Calculated properties

At the HSE12s level, Au$_2$RuCo (space group I$\bar{4}$m2, tetragonal) shows a volume of the conventional unit cell of 126.1 Å³ and a number of formula units Z of 2.
At the PET-MAD-S 1.6+D3(BJ) (machine-learned potential) level, CaO$_4$Cl$_2$ (space group Ccce, orthorhombic) shows a volume of the conventional unit cell (Z = 4) of 396.5 Å³.
According to rigid-ion Morse (force field), SnAl$_2$BaO$_6$ (space group P4/mmm, tetragonal) has a volume of the conventional unit cell of 107.5 Å³, a number of atoms in the cell of 10 and a volume per atom of 10.75 Å³.
According to PBE+D3(BJ), HfTe5 (space group Cmcm) has a conventional cell volume of 760.9 Å³ and a number of atoms in the cell of 24.
According to PBEsol, Al$_7$Ag (space group P$\bar{1}$, triclinic) has a unit cell volume (Z = 1) of 130.3 Å³.
According to r²SCAN, Zn$_3$PtSc$_4$ (space group P4/mmm, tetragonal) has a cell volume (Z = 1) of 145.9 Å³ and a volume per atom of 18.24 Å³.
At the r²SCAN level, KHBr$_2$ (space group I4/mcm, tetragonal) shows a unit cell volume (Z = 4) of 443.3 Å³ and a volume per atom of 27.71 Å³.
At the r²SCAN level, YCo2Sn (space group Fm-3m) shows a cell volume of 271.8 Å³ and a number of atoms in the cell of 16.
At the r²SCAN level, β-Pd$_3$Mg (space group Pm$\bar{3}$m, cubic) shows a unit cell volume (Z = 1) of 60.76 Å³.
At the r²SCAN level, CoBaO$_2$ (space group Imma, orthorhombic) shows a unit cell volume of 260.2 Å³, a number of formula units Z of 4 and a volume per atom of 16.26 Å³.
At the r²SCAN level, Zr$_4$MgSc$_3$ (space group P$\bar{1}$, triclinic) shows a volume of the unit cell (8 atoms) of 190.2 Å³.
According to PET-OMat-S (machine-learned potential), NbTi$_3$N$_4$ (space group R$\bar{3}$m, rhombohedral) has a conventional cell volume (hexagonal axes) of 478.2 Å³ and a number of atoms in the cell of 48.
At the r²SCAN level, Hg$_3$BeS$_4$ (space group I$\bar{4}$2m, tetragonal) shows a volume of the unit cell of 358.6 Å³ and a number of atoms in the cell of 16.
At the PBEsol level, ZnMnF$_4$ (space group C2/c, monoclinic) shows a conventional cell volume (24 atoms) of 279.5 Å³ and a volume per atom of 11.64 Å³.
According to PBEsol, NiRuGeSi (space group Pmn2$_1$, orthorhombic) has a cell volume V of 105.9 Å³ and a number of formula units Z of 2.
According to r²SCAN, Y$_3$GeO$_7$ (space group C222$_1$, orthorhombic) has a unit cell volume (44 atoms) of 554.4 Å³ and a volume per atom of 12.60 Å³.
At the PBEsol level, Ni$_4$CoGd (space group Cmmm, orthorhombic) shows a unit cell volume of 157.8 Å³ and a number of formula units Z of 2.
At the TM level, GaRu$_2$Cr (space group Fm$\bar{3}$m, cubic) shows a volume of the unit cell (Z = 4) of 209.6 Å³ and a volume per atom of 13.10 Å³.
At the r²SCAN level, Ni$_{11}$P$_5$ (space group R3, rhombohedral) shows a cell volume V (hexagonal axes) of 526.1 Å³, a number of atoms in the cell of 48 and a volume per atom of 10.96 Å³.
According to r²SCAN, Ta$_4$HfGa$_4$Sr$_6$BaO$_{24}$ (space group R3, rhombohedral) has a cell volume (hexagonal axes, 120 atoms) of 1517 Å³ and a volume per atom of 12.64 Å³.
According to PBEsol, CuBa$_2$Ge$_2$O$_7$ (space group P$\bar{4}$2$_1$m, tetragonal) has a conventional cell volume (Z = 2) of 387.5 Å³ and a volume per atom of 16.15 Å³.
According to r2SCAN+rVV10, PtI2 (space group P42/m) has a unit cell volume of 411.4 Å³ and a number of formula units Z of 4.
At the r²SCAN level, La5ScIn6 (space group Immm) shows a cell volume V (Z = 2) of 704.4 Å³ and a volume per atom of 29.35 Å³.
At the r²SCAN level, BaCd2PbBi (space group Cmcm, #63) shows a unit-cell volume of 640.8 Å³ and a number of formula units Z of 4.